* TiPdZn (space group P63/mmc): DFT-r2SCAN total spin moment 0.00 μB per formula unit
* Zr4WMn5 (space group P4/mmm): WC (remark: another spin order may be lower) total spin moment 1.64 μB per formula unit